Compound & Space group & Theory & Spacing of the two lowest CBs [eV] & Hole DOS effective mass [mₑ] & Effective density of states in the valence band at 300 K [cm⁻³] & Splitting of the top two valence bands [eV] \\
\hline
LaBS3O12 & C2/c & r2SCAN & 0.00 & 19 & 2.1e+21 & 0.00 \\